Calculated properties

Q: What does PBEsol give for Hg<sub>3</sub>STe<sub>2</sub> (#156)?
A: The volume of the unit cell is 188.9 Å³ and the number of formula units Z is 1.

Task: estimate the r2SCAN result for LaLuPt<sub>2</sub> (#63).
Answer: unit cell volume 358.4 Å³ and number of atoms in the cell 16

Q: What does r2SCAN give for ScPd<sub>2</sub>Si<sub>2</sub> (#139)?
A: The unit cell volume (Z = 2) is 159.9 Å³.

Task: estimate the PBEsol result for Ca2VO4 (I4/mmm).
Answer: unit cell volume 163.3 Å³ and number of formula units Z 2

Q: What does r2SCAN give for Co<sub>3</sub>Si (#59)?
A: The cell volume V is 84.32 Å³ and the number of atoms in the cell is 8.

Task: estimate the r2SCAN result for actinium phosphide (AcP) (#225).
Answer: unit-cell volume (Z = 4) 251.0 Å³

Q: What does r2SCAN give for trirutile-type magnesium tantalate?
A: The cell volume V is 205.2 Å³ and the number of formula units Z is 2.

Task: estimate the r2SCAN+rVV10 result for Fe<sub>5</sub>Cl<sub>14</sub> (#2).
Answer: cell volume (19 atoms) 424.7 Å³

Q: What does HSEsol give for cesium lead tribromide (CsPbBr<sub>3</sub>) (#15)?
A: The unit cell volume is 792.0 Å³, the number of formula units Z is 4 and the volume per atom is 39.60 Å³.

Task: estimate the SevenNet-0+D3(BJ) (machine-learned potential) result for W<sub>2</sub>Mo<sub>2</sub>S<sub>5</sub>Se<sub>3</sub> (#8).
Answer: unit cell volume 435.8 Å³ and number of formula units Z 2

Q: What does r2SCAN give for Ca2TiSnO6 (P4/mmm)?
A: The volume of the conventional unit cell (10 atoms) is 122.2 Å³.

Task: estimate the LDA result for niobium-germanium (Nb<sub>3</sub>Ge) (#221).
Answer: unit cell volume (4 atoms) 65.29 Å³